Calculated properties

According to r2SCAN+U, Na3Cr2VO6 in C2/m has an E_f of -2.29 eV per atom.
According to r2SCAN, SrSnWO6 in P-31c has a CBM effective mass of 0.86 m_e.
At the HSE06 level, KNa2HfF8 in P2/m shows a maximum absolute site-projected moment within F spheres of 0.48 Bohr magnetons.
At the HSE06 level, TaCu3 in Pm-3m (on the lattice of TaCo3) (remark: without LO-TO splitting) shows an ω_max(Γ) of 247 1/cm.
At the r2SCAN+rVV10 level, C26H28Cl2CuN4Se4 in P-1 shows a Vzz at the Cu nucleus of -6.26 ×10²¹ V/m², an asymmetry parameter of the electric field gradient at Cu of 0.02, a magnitude of the Cu quadrupole coupling constant of 33.3 MHz, a Cu NQR frequency ν_NQR (highest line) of 16.6 MHz, a Vzz at the Cl nucleus of 12.8 ×10²¹ V/m² and an asymmetry parameter of the electric field gradient at Cl of 0.25.
According to HSE06, a neutral I(As) center in Cd4AsSe2I in I-42m (32-atom cell) has a computed widest band gap in the vicinity of the Fermi level of 1.040 eV and a computed E_gap (HOMO-LUMO) of 0.000 eV.
At the r2SCAN level, Ti3NbAl4 in Pm shows a lowest optical phonon frequency at Γ (imaginary shown as negative) of 151.9 1/cm.
According to r2SCAN with HSE06 band edges, an Al(Ga) center in gallium oxide in Pbcn has a ZPL energy for electron capture by the +1 charge state of 3.29 eV, a relaxation energy E_rel (electron capture, initial charge +1) of 1.44 eV, a ⟨ħω⟩ (e⁻ capture, initial q = +1) of 61 meV, a HR factor S, lower limit (e⁻ capture, charge state +1) of 23.8, a classical NMP barrier (e⁻ capture, initial charge state +1) of 0.59 eV and a free-to-bound emission peak (radiative electron capture, initial q = +1) of 1.84 eV.
According to r2SCAN, CaTa4Se8 in R-3m has a CIELAB lightness L* of 62, an a* of 17, a CIELAB yellow-blue coordinate b* of 21 and a CIELAB chroma of 27.
At the r2SCAN level, Ti4CoIn3 in P4/mmm shows an average Ti Bader charge of 0.97 e, an average Co Bader charge of -1.37 e and an average In Bader charge of -0.83 e.
At the SevenNet-l3i5 (machine-learned potential) level, orthorhombic platinum silicide in Pnma (+3% biaxial strain in the (100) plane) shows a lowest optical phonon frequency at Γ (imaginary shown as negative) of -48.38 1/cm.
At the r2SCAN level, RhPd3B2 in Pm shows a density of states at the Fermi level of 0.24 per eV per atom.
At the r2SCAN+rVV10 level, bilayer KC2H3O3 (remark: this method failed a lab check: normal stiffness) shows an out-of-plane interlayer force constant per unit area of 36.3 GPa/nm.
At the r2SCAN level, Ta2CoNiIr2Zn2 in P-4m2 shows a second-order elastic constant C11 of 357 GPa, a second-order elastic constant C12 of 122 GPa, a second-order elastic constant C13 of 218 GPa, a second-order elastic constant C33 of 261 GPa, a second-order elastic constant C44 of 115 GPa and a second-order elastic constant C66 of 21.0 GPa.
According to r2SCAN, amorphous Co-Ta-Fe-Zr alloy (11 at.% Ta, 10 at.% Fe and 7 at.% Zr, balance Co) (remark: a learned potential made the glass; some cells are partly ordered) has a mass density of 9.87 g/cm3.
At the BEEF-vdW level, Pb2SnSe3 in Immm shows a V/N of 30.2 Å3/atom.
At the r2SCAN level, Sc2CoAuC in P4/mmm shows a magnitude of the Co quadrupole coupling constant of 72.9 MHz, a Co NQR frequency ν_NQR (highest line) of 15.6 MHz, a Vzz at the C nucleus of -2.26 ×10²¹ V/m² and an asymmetry parameter of the electric field gradient at C of 0.00.
According to r2SCAN+rVV10 shifted to the HSE06 gap, Ba2ZrSe4 in P2_1/m has a RI (long-wavelength limit) of 2.36, a high-frequency dielectric constant of 5.57, a n(589 nm) of 2.53, a long-wavelength Δn of 0.031, an optical anisotropy Δn (589 nm) of 0.040 and an Abbe number of 9.5.
According to r2SCAN+rVV10, C8H12N6NiO6 in P2_1/c has a second-order elastic constant C46 of 4.3 GPa.
According to r2SCAN, GeRuS in Pmn21 has a computed bandgap energy of 0.80 eV.
According to HSE06+D3, C3H12AlN in R3m (at 3 GPa) (remark: doubtful) has a harmonic average of the effective mass of holes over crystal directions of 2.719 m_e.
According to r2SCAN+rVV10, Na4La3BiS8 in R-3m has a magnitude of the Bi quadrupole coupling constant of 27.4 MHz and a Bi NQR frequency ν_NQR (highest line) of 4.57 MHz.
At the r2SCAN+U level, Tl4CaPu3O12 in Im-3m shows a fully spin-polarised energy range at the top of the valence band of 0.29 eV and a conduction band edge splitting ΔEc between spin channels of 0.91 eV.
According to r2SCAN+rVV10 shifted to the HSE06 gap, AsHSe2 in P-1 has a refractive index at 589 nm for light polarized at 21° to a of 3.42, a refractive index n for 589 nm light polarised at 5° to the c axis of 3.21 and a refractive index at 589 nm for light polarized at 21° to b of 3.49.